{"compound": "LaYIr2Zn", "space_group": "Pmmm, #47", "system": "1/1 superlattice", "method": "vdW-DF-cx", "average DOS within approximately ±0.4 eV of the Fermi level [states/eV per atom]": 0.596}
{"compound": "Y3Mg3AuZn2", "space_group": "P-62m, #189", "method": "r2SCAN", "average Bader charge of Y [e]": 1.53, "average Bader charge of Mg [e]": 1.31, "average Bader charge of Au [e]": -3.42, "average Bader charge of Zn [e]": -2.54}
{"compound": "33R-SiC", "space_group": "R3m, #160", "system": "(11-20) in-plane biaxial strain of -0.5%", "method": "DD-r2SCANH", "calculated E_gap [eV]": 3.12, "measured": "unstrained SiC (33R, R3m): band gap = 3.0 eV (4.2 K)"}
{"compound": "VIr", "space_group": "Cmmm, #65", "method": "r2SCAN", "imaginary part of the dielectric constant due to interband transitions at 0.5 eV": 74, "imaginary part of the dielectric constant due to interband transitions at 0.75 eV": 52, "imaginary part of the dielectric constant due to interband transitions at 1 eV": 57, "imaginary part of the dielectric constant due to interband transitions at 1.25 eV": 41, "imaginary part of the dielectric constant due to interband transitions at 1.5 eV": 41, "imaginary part of the dielectric constant due to interband transitions at 2 eV": 39}
{"compound": "PbYCuO3", "space_group": "Cmcm", "method": "r2SCAN shifted to the HSE06 gap", "static refractive index n(0)": 2.33, "electronic part of the relative permittivity (εel)": 5.41, "refractive index at 589 nm": 2.47, "birefringence Δn at long wavelengths": 0.214, "birefringence (λ = 589 nm)": 0.294, "Abbe number Vd": 11}
{"compound": "KNb2PS10", "space_group": "Pca21, #29", "method": "r2SCAN+rVV10", "P–S nearest-neighbor distance [Å]": 1.98, "S–S nearest-neighbor distance [Å]": 2.02, "Nb–S nearest-neighbor distance [Å]": 2.47, "K–S nearest-neighbor distance [Å]": 3.25}
{"compound": "P2Te2O9", "space_group": "Cc, #9", "method": "r2SCAN", "maximum Pockels coefficient r_max [pm/V]": 4.23, "max. electro-optic FOM (n³r) [pm/V]": 27.4, "largest electro-optic n³r normalised to the permittivity along the field [pm/V]": 1.97}
{"compound": "Na2Li", "space_group": "P4/nmm", "method": "r2SCAN", "elastic shear modulus [GPa]": 4, "Young's modulus of elasticity [GPa]": 9}
{"compound": "ScCu4P2", "space_group": "P42/mnm, #136", "method": "r2SCAN", "Cu–P nearest-neighbor distance [Å]": 2.27, "Sc–P nearest-neighbor distance [Å]": 2.79}
{"compound": "Na3PaGe2Se6", "space_group": "C2/m", "method": "r2SCAN+rVV10", "calculated direct band gap [eV]": 1.31, "calculated electronic band gap Eg with SOC included [eV]": 1.10}
{"compound": "Sc2In2GaN5", "space_group": "R-3m, #166", "method": "r2SCAN", "lowest optical phonon frequency at Γ (imaginary shown as negative) [cm^-1]": 77.34, "mean electronic dielectric constant ε∞": 8.302, "direction-averaged n(0)": 2.881, "refractive index difference ne − no": -0.056}
{"compound": "PbTi3O7", "space_group": "P21/m, #11", "system": "N substituting for O, Wyckoff site 2e at 0.36, 0.25, 0.48, growth conditions giving the lowest defect formation energy", "method": "r2SCAN with HSE06 band edges", "formation energy E_f of the defect with charge +2 for a Fermi level at the top of the valence band [eV]": 2.44, "formation energy E_f of the defect with charge -1 for a Fermi level at the top of the valence band [eV]": 3.67}
{"compound": "NiRu3Sb8", "space_group": "P2/m", "method": "HSE06", "calculated E_gap [eV]": 0.00}
{"compound": "RhAgIn2", "space_group": "P4/mmm, #123", "method": "r2SCAN", "Drude plasma frequency [eV]": 5.73, "RMS Fermi velocity [×10⁵ m/s]": 6.55, "interconnect figure of merit ρλ [×10⁻¹⁶ Ω m²]": 11.9, "plasma frequency along the direction where it is lowest [eV]": 5.30, "plasma frequency along the direction where it is highest [eV]": 6.51, "product of bulk resistivity and mean free path (ρ0λ) along the optimal axis [×10⁻¹⁶ Ω m²]": 9.73}
{"compound": "Ti6Ir5Zn", "space_group": "C2/m, #12", "method": "r2SCAN", "density of states at the Fermi level [per eV per atom]": 0.42}
{"compound": "germanium nitride (10-10) (P31c)/BaHfN2(001) (P4/nmm)", "method": "r2SCAN+rVV10 with HSE06 band edges", "valence band offset Ev(Ge3N4) − Ev(BaHfN2) [eV]": -1.89, "conduction band offset Ec(Ge3N4) − Ec(BaHfN2) [eV]": -0.206}
{"compound": "LaGaTe2", "space_group": "P21/m", "system": "interstitial H, in the growth that favours it most", "method": "r2SCAN+rVV10 with HSE06 band edges", "remark": "further charges may be stable", "ΔHf (EF = E_VBM + Eg/2) [eV]": 1.25}
{"compound": "CdHf(PO4)2", "space_group": "C2/m", "method": "r2SCAN", "me* [m₀]": 0.65}
{"compound": "Ra3Tc2O7", "space_group": "I4/mmm, #139", "method": "r2SCAN", "n-type DOS effective mass [m₀]": 1.5, "effective density of states in the conduction band at 300 K [cm^-3]": 4.6e+19, "splitting between the lowest CB and the next like-spin CB [eV]": 0.00, "mh* [m₀]": 4.7, "hole DOS effective mass [m₀]": 5.7, "NV (300 K) [cm^-3]": 3.5e+20}
{"compound": "Ruddlesden-Popper K3Zn2F7", "method": "r2SCAN", "E_hull [meV/atom]": 0.0, "E_coh per atom [eV per atom]": 3.83, "mass density [g/cc]": 3.66}
{"compound": "Mg2Ir3In", "space_group": "Cmmm", "method": "r2SCAN", "main component Vzz of the EFG tensor at Mg [×10²¹ V/m²]": -0.21, "electric field gradient asymmetry η at the magnesium nucleus": 0.83, "magnitude of CQ(Mg) [MHz]": 1.01, "Mg NQR frequency ν_NQR (highest line) [MHz]": 0.273, "main component Vzz of the EFG tensor at In [×10²¹ V/m²]": -3.35, "electric field gradient asymmetry η at the indium nucleus": 0.80}
{"compound": "Ti2CuGe", "space_group": "P4/mmm, #123", "system": "(001) in-plane biaxial strain of +1%", "method": "optPBE-vdW", "lowest optical phonon frequency at Γ (imaginary shown as negative) [cm^-1]": 106.9}
{"compound": "Sc4AsSbBi2", "space_group": "P2/m, #10", "method": "HSE06", "average DOS within approximately ±0.4 eV of the Fermi level [states/eV per atom]": 0.142}
{"compound": "Mn5AuS8", "space_group": "F-43m, #216", "method": "r2SCAN", "mean Mn Bader volume [Å3]": 10.7, "mean Au Bader volume [Å3]": 23.6, "mean S Bader volume [Å3]": 23.1}
{"compound": "PtCr2O6", "space_group": "Pnnm, #58", "method": "r2SCAN+U", "Pt-5d N(EF) per eV per Pt atom": 0.20, "Cr-3d N(EF) per eV per Cr atom": 0.19, "O-2p N(EF) per eV per O atom": 0.12}
{"compound": "La2ScPd4Al3", "space_group": "P-4m2", "method": "r2SCAN", "main component Vzz of the EFG tensor at La [×10²¹ V/m²]": 4.98, "electric field gradient asymmetry η at the lanthanum nucleus": 0.92, "magnitude of CQ(La) [MHz]": 24.8, "La NQR frequency ν_NQR (highest line) [MHz]": 4.84, "main component Vzz of the EFG tensor at Sc [×10²¹ V/m²]": 4.17, "electric field gradient asymmetry η at the scandium nucleus": 0.00}
{"compound": "CSi3", "space_group": "P-6m2, #187", "method": "SCAN+rVV10", "volume per atom [Å^3/atom]": 14.7}
{"compound": "ordered TiI2.5Br0.5", "space_group": "Amm2, #38", "method": "r2SCAN+D3(BJ)", "formation enthalpy [eV per atom]": -1.27}
{"compound": "BaGa2Se4", "space_group": "I422, #97", "method": "r2SCAN+rVV10", "formation enthalpy [eV per atom]": -1.27}
{"compound": "BaHgSn", "space_group": "P63/mmc, #194", "system": "electron carriers", "method": "r2SCAN + SOC", "remark": "The undoped crystal's own electrons and holes change the coefficient by 10 μV/K or more up to 10²⁰ per cm³ at 300 K, up to 10²⁰ at 600 K and up to 10²¹ at 900 K, and the second set's often at heavier doping and lower temperature too. Those values hang on the overlap, and on giving electrons and holes the same relaxation time. r2SCAN can close a real gap", "Seebeck coefficient at 600 K and a carrier concentration of 1e+18 cm⁻³ [μV K⁻¹]": -20, "Seebeck coefficient at 600 K and a carrier concentration of 1e+19 cm⁻³ [μV K⁻¹]": -22, "Seebeck coefficient at 600 K and a carrier concentration of 1e+20 cm⁻³ [μV K⁻¹]": -43, "Seebeck coefficient at 600 K and a carrier concentration of 1e+21 cm⁻³ [μV K⁻¹]": -90}
{"compound": "Sc3Zr2NbN6", "space_group": "C2/m", "method": "r2SCAN", "bulk modulus B [GPa]": 246}
{"compound": "Co8IrS8", "space_group": "Fm-3m, #225", "method": "r2SCAN", "volume per atom [Å^3/atom]": 13.9}